{"compound": "tetragonal Ta5Ge2As", "space_group": "No. 140", "method": "DFT (r2SCAN)", "net magnetic moment per formula unit [μB]": 0.00}